## Hf-Pd compound HfPd3 (space group Pm-3m)
r2SCAN+SOC results
near-Fermi-level density of states (DOS, window half-width ≈ 0.2 eV): 0.199 states/eV per atom

## La-Rh-Cu compound LaRh2Cu4 (space group I4/mmm)
r2SCAN results
near-Fermi-level density of states (DOS, window half-width ≈ 0.2 eV): 0.871 states/eV per atom

## hafnium tantalum silicide (HfTaSi) (space group P4/nmm)
HSE06 results
near-Fermi-level density of states (DOS, window half-width ≈ 0.2 eV): 0.306 states/eV per atom

## Ti-Ni-Rh compound Ti4NiRh (space group P4/mmm)
r2SCAN-L results
remark: doubtful: the average over energy may be far from the value at the Fermi level itself, and can even change the other way
near-Fermi-level density of states (DOS, window half-width ≈ 0.2 eV): 0.697 states/eV per atom

## Ba-Zn-Au-Ga compound BaZnAuGa2 (space group Imm2)
PBEsol results
near-Fermi-level density of states (DOS, window half-width ≈ 0.2 eV): 0.472 states/eV per atom
G_Hill: 28.91 GPa
VRH Young's modulus: 75.44 GPa
unscreened plasma energy averaged over polarisation directions: 4.943 eV
directionally averaged resistivity–mean free path product: 14.25 10⁻¹⁶ Ω m²
Poisson's ratio (Hill): 0.305

## La-Lu-Zn compound LaLu2Zn (space group P4mm)
HSE06 results
near-Fermi-level density of states (DOS, window half-width ≈ 0.2 eV): 0.910 states/eV per atom
mean carrier speed at the Fermi energy: 2.848 10⁵ m/s
G_Hill: 27.16 GPa
VRH Young's modulus: 67.35 GPa
second-order elastic constant C11: 81.03 GPa
second-order elastic constant C12: 18.91 GPa

## Zn-Rh-Pt compound ZnRh2Pt (space group I4/mmm)
OFR2 results
remark: doubtful: the average over energy may be far from the value at the Fermi level itself, and can even change the other way
near-Fermi-level density of states (DOS, window half-width ≈ 0.2 eV): 1.055 states/eV per atom

## HfV3C4 (space group Pm-3m)
LDA results
near-Fermi-level density of states (DOS, window half-width ≈ 0.2 eV): 0.523 states/eV per atom

## hexagonal niobium diboride, +0.8% isotropic strain within the (10-10) plane
rev-vdW-DF2 results
near-Fermi-level density of states (DOS, window half-width ≈ 0.2 eV): 0.357 states/eV per atom
mean carrier speed at the Fermi energy: 8.048 10⁵ m/s
ΔE vs. the undeformed cell: 2.272 meV/atom
direction-averaged in-plane stress σ_ip (positive for tension): 4.815 GPa

## Ti2SSeTe2 (space group P3m1), -3.6% biaxial strain in the (0001) plane
LDA results
near-Fermi-level density of states (DOS, window half-width ≈ 0.2 eV): 0.519 states/eV per atom
ΔE vs. the undeformed cell: 23.60 meV/atom
direction-averaged in-plane stress σ_ip (positive for tension): -4.954 GPa

## Pt-Ga-Sn compound Pt7Ga2Sn (space group I4/mmm), (100)-oriented surface, t_film = 4.0 Å
PBEsol results
remark: doubtful
near-Fermi-level density of states (DOS, window half-width ≈ 0.2 eV): 0.698 states/eV per atom

## W-Ru-Zn compound WRu2Zn (space group P4/mmm), using the WCo2Zn cell parameters
PBEsol results
near-Fermi-level density of states (DOS, window half-width ≈ 0.2 eV): 0.883 states/eV per atom
mean carrier speed at the Fermi energy: 5.211 10⁵ m/s

## erbium disilicide (space group P6/mmm)
HSE06 results
remark: not the ground state
near-Fermi-level density of states (DOS, window half-width ≈ 0.2 eV): 0.526 states/eV per atom
spin polarization P close to the Fermi level: -5.28 %
largest local magnetic moment (spin contribution): 3.037 Bohr magnetons

## MgScZr2 (space group P4mm), (110) surface, 11.1 Å film
r2SCAN results
near-Fermi-level density of states (DOS, window half-width ≈ 0.2 eV): 1.465 states/eV per atom

## Ti-Ga compound TiGa7 (space group Fm-3m)
HSEsol results
near-Fermi-level density of states (DOS, window half-width ≈ 0.2 eV): 0.456 states/eV per atom

## TaWMo2 (space group P4/mmm), (110) surface, 6.7 Å film
r2SCAN results
remark: doubtful
near-Fermi-level density of states (DOS, window half-width ≈ 0.2 eV): 1.007 states/eV per atom

## Nb-Ru-Co compound NbRuCo (space group P63/mmc)
BEEF-vdW results
near-Fermi-level density of states (DOS, window half-width ≈ 0.2 eV): 0.777 states/eV per atom
G_Hill: 99.43 GPa
VRH Young's modulus: 261.8 GPa
second-order elastic constant C11: 411.0 GPa
second-order elastic constant C12: 169.3 GPa
second-order elastic constant C13: 141.6 GPa

## barium silver phosphide (Ba4AgP) (space group P2/m)
HSE06 results
near-Fermi-level density of states (DOS, window half-width ≈ 0.2 eV): 0.556 states/eV per atom

## magnesium lanthanum rhodium germanide (MgLaRhGe2) (space group I-4m2), (100)-oriented surface, t_film = 8.3 Å
PBEsol results
near-Fermi-level density of states (DOS, window half-width ≈ 0.2 eV): 0.606 states/eV per atom

## V2MoO6 (space group P-31m), on the lattice of Nb2MoO6
MS-PBEl results
near-Fermi-level density of states (DOS, window half-width ≈ 0.2 eV): 0.307 states/eV per atom
spin polarization P close to the Fermi level: 100 %
largest local magnetic moment (spin contribution): 1.560 Bohr magnetons

## Ni-Pt-Al compound NiPtAl2 (space group P4/mmm), +0.8% uniaxial deformation along [001]
GAM results
near-Fermi-level density of states (DOS, window half-width ≈ 0.2 eV): 0.407 states/eV per atom
mean carrier speed at the Fermi energy: 6.886 10⁵ m/s
ΔE vs. the undeformed cell: 0.181 meV/atom
σ (uniaxial, tension positive): 0.460 GPa

## calcium scandium antimonide (CaScSb2) (space group I4/mmm)
LDA results
near-Fermi-level density of states (DOS, window half-width ≈ 0.2 eV): 0.770 states/eV per atom

## yttrium antimonide (Y2Sb) (space group P4/nmm)
r2SCAN+SOC results
near-Fermi-level density of states (DOS, window half-width ≈ 0.2 eV): 0.742 states/eV per atom

## cobalt chromium nitride (CoCrN2) (space group P63mc)
PBEsol results
near-Fermi-level density of states (DOS, window half-width ≈ 0.2 eV): 0.636 states/eV per atom
G_Hill: 164.1 GPa
VRH Young's modulus: 422.2 GPa
second-order elastic constant C11: 535.8 GPa
second-order elastic constant C12: 191.8 GPa
second-order elastic constant C13: 154.6 GPa

## W-Ru compound WRu3 (space group I4/mmm), (100)-oriented surface, t_film = 5.7 Å
r2SCAN results
remark: doubtful
near-Fermi-level density of states (DOS, window half-width ≈ 0.2 eV): 1.142 states/eV per atom

## Sr-Ag-Hg compound SrAg2Hg6 (space group Immm), using the SrMg2Hg6 cell parameters
PBEsol results
near-Fermi-level density of states (DOS, window half-width ≈ 0.2 eV): 0.379 states/eV per atom

## HfFe2 (space group Fd-3m)
MS-B86bl results
near-Fermi-level density of states (DOS, window half-width ≈ 0.2 eV): 0.567 states/eV per atom
spin polarization P close to the Fermi level: -0.13 %
largest local magnetic moment (spin contribution): 2.023 Bohr magnetons

## Mg-Pt-Pd compound MgPt6Pd (space group Fm-3m)
r2SCAN results
remark: doubtful
near-Fermi-level density of states (DOS, window half-width ≈ 0.2 eV): 0.959 states/eV per atom

## Y-Co-Zn compound Y3Co2Zn (space group P4/mmm)
r2SCAN results
near-Fermi-level density of states (DOS, window half-width ≈ 0.2 eV): 0.632 states/eV per atom
spin polarization P close to the Fermi level: 12.19 %
G_Hill: 39.12 GPa
VRH Young's modulus: 98.61 GPa
second-order elastic constant C11: 129.0 GPa
second-order elastic constant C12: 32.77 GPa

## Zr-Ti-Pd compound ZrTiPd2, slab model of the (110) surface, approximately 13 Å thick, indexed in the unit cell of the ordered structure
vdW-DF-cx results
near-Fermi-level density of states (DOS, window half-width ≈ 0.2 eV): 1.038 states/eV per atom

## cobalt chromium selenide (CoCr2Se4) (space group C2/m), (001)-oriented surface, t_film = 10.9 Å
PBEsol results
near-Fermi-level density of states (DOS, window half-width ≈ 0.2 eV): 0.666 states/eV per atom

## magnesium indium iron chloride (MgInFeCl6) (space group P312)
r2SCAN results
near-Fermi-level density of states (DOS, window half-width ≈ 0.2 eV): 0.642 states/eV per atom
spin polarization P close to the Fermi level: -43.66 %
largest local magnetic moment (spin contribution): 3.714 Bohr magnetons